First-principles data

When niobium iron antimonide (110) contacted by gold(110) is calculated with r2SCAN+rVV10 with HSE06 band edges (remark: this method failed a lab check: a barrier's change between two metals on one substrate), the electron barrier is 0.717 eV and the hole barrier is 0.539 eV.
We ran DFT-r2SCAN on cubic SrPt4Sn (F-43m) and found that its states at Fermi level with spin-orbit coupling is 0.55 per eV per atom.
When hexagonal Y3Mg3PdCuZn (P-6) is calculated with DFT-r2SCAN, the interband ε2 (3 eV) is 7.3 and the interband ε2 (5 eV) is 6.5.
When wurtzite CdTe (P63mc) (+0.75% biaxial strain in the (11-20) plane) is calculated with DFT-PBEsol (remark: doubtful), the mean electronic relative permittivity is 9.010 and the long-wavelength refractive index (mean over directions) is 3.002. In the lab, unstrained CdTe (F-43m) shows a refractive index of 2.67 (below the gap). In the lab, unstrained CdTe (zincblende, F-43m) shows an electronic permittivity of 7.1 (300 K).
We ran r2SCAN+rVV10 on triclinic CrRh7Se36Cl24 (P1) and found that its formation energy is -0.50 eV/atom.
When the point defect H_i in orthorhombic K2LiInAs2 (Cmce) is calculated with DFT-HSE06, the transition level above valence band (+1/-1) is 1.16 eV and the transition level below conduction band (+1/-1) is 0.26 eV.
We ran evGW0@r2SCAN on rhombohedral Sc2ZnSnO6 (R3) (+2% axial strain in the [0001] direction) and found that its calculated smallest direct gap is 5.298 eV.
When the (010) surface of Sn2SiGe2 (C2/m) (7.6 Å film) is calculated with DFT-r2SCAN, the density of states within about 0.2 eV of the Fermi level is 0.469 states/eV per atom.